WTiIr$_2$O$_8$ in Cmm2, No. 35, (100) biaxial strain, ε = -0.5%
functional: r2SCAN
volume: 10.9 Å³/atom